First-principles data

- Mn9SiGe2 in P-3m1, trigonal: HSE06 hybrid DFT (remark: doubtful: the cell isn't fully relaxed) conventional cell volume 197.0 Å³, number of atoms in the cell 12